r²SCAN run on CdSe in Fm-3m finished: mean Bader charge (Cd) = 0.92 e, mean Bader charge (Se) = -0.92 e
rev-vdW-DF2 run on monoclinic ordered ZrS₁.₅Se₀.₅ in C2/m, No. 12 finished: volume = 23.8 Å³ per atom
r²SCAN shifted to the HSE06 gap run on monoclinic Li₆H₅F in C2/m, No. 12 finished: onset of direct absorption at 1 per μm = 5.11 eV, calculated onset above band gap = 0.15 eV, onset of direct absorption at 10 per μm = 5.46 eV, direct absorption at 589 nm = 0.00 per μm, efficiency of an ideal solar cell 0.5 μm thick by direct absorption = 0.0 %
r²SCAN run on tetragonal Ag₂BeSiTe₄ in I4̄, No. 82, Ag-site Au (Au_Ag) (site 1 of 2), 1 of 16 replaced finished: lattice constant a = 6.252 Å, lattice constant c = 11.47 Å, mean distance from the doped site to its 4 nearest neighbours = 2.742 Å, change in volume per atom = -0.131 %
r²SCAN+SOC run on trigonal ZnMgCaF₆ in P3̄1c, No. 163, n-type carriers finished: Seebeck coefficient at 900 K (doping 1e+18 per cm³) = -564 μV/K, Seebeck coefficient at 900 K (doping 1e+19 per cm³) = -367 μV/K, Seebeck coefficient at 900 K (doping 1e+20 per cm³) = -183 μV/K
r²SCAN run on monoclinic Ga₂Cu₃Ca₂ in C2/m, No. 12 finished: permittivity at 633 nm (ε1) = -7.4, permittivity at 633 nm (ε2) = 12
r²SCAN run on rhombohedral RuFe₃Y₂ in R3̄m, No. 166 finished: energy of formation = -0.12 eV per atom
HSE06 run on LuBiO3 in C2/c, Bi vacancy finished: transition level below conduction band (+1/0) = 3.16 eV, transition level above valence band (0/-1) = 1.13 eV, transition level below conduction band (0/-1) = 2.97 eV, transition level above valence band (-1/-3) = 1.38 eV, transition level below conduction band (-1/-3) = 2.72 eV
r²SCAN+U and HSE06 run on triclinic NiW₃P₆O₂₄ in P1, No. 1 finished: largest longitudinal e = 0.30 C/m², largest longitudinal d = 4.2 pC/N, largest shear d = 6.9 pC/N, size of hydrostatic d = 1.1 pC/N, largest longitudinal g = 48.3 mV m/N, largest thickness coupling k2 = 0.9 %
r²SCAN run on Bi2WO6 in C2/m, (20-1) surface, ending in O over O and Bi finished: filled surface states above valence top = 0.21 eV, tensile surface stress averaged over directions = 0.3 N/m
r²SCAN run on Y3V2N6 in I4/mmm finished: absorption of a small sphere in water (400 to 700 nm) = 10 μm²/μm³, absorption of a small sphere in water (700 to 1350 nm) = 5.9 μm²/μm³
r²SCAN+SOC run on TaRuSb in F-43m (remark: The undoped crystal's own electrons and holes change the coefficient by 10 μV/K or more up to 10¹⁹ per cm³ at 900 K, and the second set's often at heavier doping and lower temperature too. Those values hang on the gap, and on giving electrons and holes the same relaxation time. HSE06 gives these bands a gap of 1.27 eV) finished: undoped Seebeck coefficient (600 K) = -246 μV/K, undoped Seebeck coefficient (900 K) = -157 μV/K
r²SCAN run on tetragonal Al₈Cu₄Tm in I4/mmm, No. 139 finished: elastic constant (C11) = 212 GPa, elastic constant (C12) = 71.9 GPa, elastic constant (C13) = 61.9 GPa, elastic constant (C33) = 223 GPa, elastic constant (C44) = 67.2 GPa, elastic constant (C66) = 82.6 GPa
r²SCAN run on FeAgZn2 in P4/mmm finished: shear modulus = 32.7 GPa, Young's modulus = 89.8 GPa, Poisson ratio = 0.37, density = 8.66 g/cm³, hydrostatic bulk modulus = 117 GPa, universal anisotropy index = 7.4
r²SCAN run on orthorhombic Nb₂TaTi₂B₆ in Cmmm, No. 65 finished: unscreened plasma energy of free electrons = 3.67 eV, least unscreened plasma energy over polarisations = 3.01 eV, lowest plasmon = 22.16 eV, sunlight absorbed by an opaque piece = 45 %, daylight through a 10 nm film = 26 %, width of hyperbolic range = 0.00 eV
HSE06 run on Mn3WO6 in R-3, neutral W vacancy, W-rich finished: defect formation energy = 6.90 eV